When Hg4ZnS2Se3 (space group Imm2, #44) is calculated with r²SCAN+SOC, the unit cell volume is 526.4 Å³, the number of formula units Z is 2 and the volume per atom is 26.32 Å³. When CdHgSeTe (space group Pmm2, #25) is calculated with GGA-PBE, the unit cell volume is 133.6 Å³ and the number of formula units Z is 1. We ran r²SCAN on half-Heusler TiPtGe (space group F-43m) and found that its unit cell volume is 210.4 Å³, its number of formula units Z is 4 and its volume per atom is 17.53 Å³. When ordered Mg0.8Zn0.2Te (space group R-3m, #166) is calculated with PET-OMat-S (machine-learned potential), the unit cell volume (hexagonal axes) is 786.5 Å³ and the number of atoms in the cell is 30. We ran r²SCAN on lithium silver niobium selenide (LiAg2NbSe4) (space group P-42m, #111) and found that its unit cell volume is 239.0 Å³ and its number of formula units Z is 1. When ZrGeO4 (space group I41/a) is calculated with MACE-MPA-0+D3(BJ) (machine-learned potential), the unit cell volume is 256.7 Å³, the number of formula units Z is 4 and the volume per atom is 10.70 Å³. We ran r²SCAN on zinc indium tin phosphide (ZnIn2SnP4) (space group I-4, #82) and found that its unit cell volume is 386.1 Å³ and its number of formula units Z is 2. We ran r²SCAN+U+rVV10 on WBr2Cl2 (space group C2/m, #12) and found that its unit cell volume is 537.6 Å³, its number of formula units Z is 4 and its volume per atom is 26.88 Å³. When the Y-In compound Y3In5 (space group Cmmm, #65) is calculated with MACE-MPA-0 (machine-learned potential), the unit cell volume is 420.1 Å³ and the number of atoms in the cell is 16. When B2 ScRu (space group Pm-3m) is calculated with GGA-PBEsol, the unit cell volume (Z = 1) is 31.76 Å³. We ran MACE-MPA-0+D3(BJ) (machine-learned potential) on HP-Bi2O3 (space group P31c) and found that its unit cell volume is 318.7 Å³ and its number of atoms in the cell is 20. When barium rhodium oxide (BaRh2O6) (space group P-31m, #162) is calculated with LDA, the unit cell volume is 126.4 Å³ and the number of atoms in the cell is 9.